First-principles data

When fluorine at an interstitial site in SrGa4O7 [C2/c] is calculated with r2SCAN, the binding energy of one added F atom is 0.77 eV, the volume that one added F atom takes up is -6.0 Å³ and the change of the cell's net moment with one F atom added is 1 μB.